Simulation summary

## Pb4Ge3Sn (space group P3m1, No. 156)
HSE06 hybrid DFT results
formation energy from the elements: 0.29 eV/atom

## SnPtS4 (space group C2/m, No. 12)
r²SCAN+rVV10 results
stiffness coefficient c46: -7.3 GPa

## Ru3MoV12 (space group P4/mmm, No. 123)
r2SCAN meta-GGA results
density of electronic states at εF: 0.65 per eV per atom

## Sc8BiS4 (space group I4/m, No. 87)
r2SCAN meta-GGA results
remark: metallic, and in good metals electrons carry most of the heat
bulk/shear modulus ratio: 2.60
longitudinal acoustic velocity: 5.37 km/s
S-wave velocity VS: 2.71 km/s
mean sound velocity vm: 3.04 km/s
characteristic Debye temperature Θ: 329 K
minimal lattice thermal conductivity (k_min): 0.79 W/m·K

## BaSnS3 (space group Pnma), (010) surface, 7.9 Å film
r2SCAN meta-GGA results
calculated band gap: 1.69 eV

## MnAs2O6 (space group P-31m, No. 162), at 600 K
r²SCAN+U results
κL along a in a single 100 nm grain: 7.0 W/m·K
intragranular κ_lat along the b axis (grain size 100 nm): 7.0 W/m·K
grain-interior phonon thermal conductivity parallel to c at 100 nm grain size: 2.7 W/m·K

## GaZn2PdMg (space group Cmcm, No. 63)
r2SCAN meta-GGA results
mean atoms-in-molecules (AIM) charge on Mg: 1.58 e
mean atoms-in-molecules (AIM) charge on Pd: -1.27 e
mean atoms-in-molecules (AIM) charge on Zn: 0.00 e
mean atoms-in-molecules (AIM) charge on Ga: -0.30 e

## C8H10BrN3O2 (space group Cc, No. 9)
r²SCAN+rVV10 results
closest H–N contact distance: 1.01 Å
closest C–H contact distance: 1.08 Å
closest C–O contact distance: 1.23 Å
closest C–N contact distance: 1.33 Å
dNN(C–C): 1.37 Å
closest H–Br contact distance: 2.35 Å

## zinc-blende GaAs, sodium at the gallium position (Na_Ga)
r²SCAN with HSE06 band edges results
remark: further charges may be stable
emission FWHM at 300 K for hole capture in charge state -2: 0.26 eV

## RhSrH5 (space group Pbcm, No. 57)
r2SCAN meta-GGA results
convex hull distance ΔE_hull: 0.0 meV per atom
cohesive energy Ec: 3.23 eV/atom
density: 4.60 g/cc

## Hf3SiN, (110) slab, about 10 Å thick (on the ordered crystal's own axes)
HSE06 hybrid DFT results
workfunction: 3.64 eV

## Ag2Ru2La7 (space group Imm2, No. 44)
r2SCAN meta-GGA results
convex hull distance ΔE_hull: 77 meV per atom
cohesive energy Ec: 4.39 eV/atom
density: 7.10 g/cc